Simulation summary

With optB88-vdW, we obtain for GdPd3 in #221 (remark: in its own antiferromagnetic order) a net magnetic moment of 0.00 μB/formula unit.
With DFT-PBE, we obtain for LuSc3O6 in #15 a net magnetic moment of 0.00 μB/formula unit.
Calculations on La5Pb2Ge2 in #64 with DFT-r2SCAN (remark: the magnetic order is undecided) yield a net magnetic moment of 0.87 μB/formula unit.
Calculations on Co2TiGa in Fm-3m with revPBE yield a net magnetic moment of 1.01 μB/formula unit.
With DFT-r2SCAN, we obtain for SrNi4Si in #65 a net magnetic moment of 0.00 μB/formula unit.
With PBEsol+SOC, we obtain for Mn2Pt3 in #139 (remark: not the ground state) a net magnetic moment of 8.16 μB/formula unit.
With r2SCAN+rVV10, we obtain for ScIrBi in #63 a net magnetic moment of 0.00 μB/formula unit.
Calculations on Au3VO4 in #15 with DFT-r2SCAN yield a net magnetic moment of 0.01 μB/formula unit.
With r2SCAN+U, we obtain for BaSrMnWO6 in #216 a net magnetic moment of 0.00 μB/formula unit.
Calculations on Cr2GeN in #194 with v2-sregTM (remark: another spin order may be lower) yield a net magnetic moment of 4.27 μB/formula unit.
With r2SCAN+rVV10, we obtain for Mg5Pd5Sb in #156 a net magnetic moment of 0.00 μB/formula unit.
With DFT-HSE06, we obtain for CaMgTi2O6 in #146 a net magnetic moment of 0.00 μB/formula unit.
Calculations on Y2CoNi11P7 in #6 with DFT-PBE yield a net magnetic moment of 0.00 μB/formula unit.
Calculations on Zr7Al in Fm-3m with DFT-r2SCAN yield a net magnetic moment of 0.00 μB/formula unit.
With DFT-r2SCAN, we obtain for EuCuAs in #194 a net magnetic moment of 7.00 μB/formula unit.
With DFT-r2SCAN, we obtain for Ca5Ag4Mg5F24 in #14 a net magnetic moment of 0.00 μB/formula unit.
With r2SCAN+U, we obtain for Ni16Sn15SiO48 in R3 a net magnetic moment of 0.00 μB/formula unit.
Calculations on K3Bi3UTe8 in #166 with r2SCAN+rVV10 yield a net magnetic moment of 0.00 μB/formula unit.
Calculations on V3Sn in Cmcm with DFT-PBEsol yield a net magnetic moment of 0.00 μB/formula unit.
With r2SCAN+rVV10, we obtain for Cs3Tl5 in #123 a net magnetic moment of 0.00 μB/formula unit.
Calculations on Co3TeO6 in R3 with r2SCAN+U+rVV10 (remark: the magnetic order is undecided) yield a net magnetic moment of 0.00 μB/formula unit.
With DFT-r2SCAN, we obtain for Ho5GaS4 in #87 (remark: 4f moments left out) a net magnetic moment of 0.00 μB/formula unit.
With DFT-r2SCAN, we obtain for Nb2Cu3Ga in #194 (remark: the magnetic order is undecided) a net magnetic moment of 1.31 μB/formula unit.
With DFT-r2SCAN, we obtain for Nb7C6Sb2 in #164 a net magnetic moment of 0.00 μB/formula unit.
With DFT-r2SCAN, we obtain for VPd2Be2 in #99 a net magnetic moment of 0.96 μB/formula unit.
Calculations on Ir2CoAl3 in #123 with DFT-r2SCAN yield a net magnetic moment of 0.42 μB/formula unit.
Calculations on Co3PdF12 in C2/c with r2SCAN+U yield a net magnetic moment of 0.00 μB/formula unit.
Calculations on Ge31MoTe8Se24 in #8 with r2SCAN+rVV10 yield a net magnetic moment of 3.82 μB/formula unit.
With DFT-r2SCAN, we obtain for NdCo9Ga4 in #140 (remark: 4f moments left out; the magnetic order is undecided) a net magnetic moment of 13.75 μB/formula unit.
With DFT-PBEsol, we obtain for RbBaIrH6 in #216 a net magnetic moment of 0.00 μB/formula unit.
With DFT-HSE06, we obtain for CrRh2Te4 in #12 (remark: other calculations of this phase find no net moment) a net magnetic moment of 4.06 μB/formula unit.
Calculations on CdZnGeS4 in #82 with DFT-r2SCAN yield a net magnetic moment of 0.00 μB/formula unit.